| Compound | Functional | Remark | Electron barrier [eV] | Hole barrier [eV] |
|---|---|---|---|---|
| cubic vanadium dihydride (111) contact to hexagonal aluminum nitride (0001)A, coincidence cell 3 | r2SCAN+rVV10 with HSE06 band edges | this method failed a lab check: a barrier's change between two metals on one substrate | 2.16 | 3.48 |